DFT results

Q: What does HSE06 hybrid DFT give for RbAlS$_{2}$ (Ama2)?
A: The cell volume V (Z = 4) is 520.0 Å³ and the volume per atom is 32.50 Å³.

Q: What does PET-OMAD-S (machine-learned potential) give for TiB3N4 (Pm)?
A: The volume of the conventional unit cell (Z = 1) is 61.43 Å³.

Q: What does r²SCAN+rVV10 give for LaAuSb$_{2}$ (P4/nmm)?
A: The volume of the conventional unit cell is 208.5 Å³ and the number of atoms in the cell is 8.

Task: estimate the r2SCAN meta-GGA result for BaPd$_{3}$P$_{2}$ (C2/m).
Answer: unit cell volume (Z = 4) 469.9 Å³ and volume per atom 19.58 Å³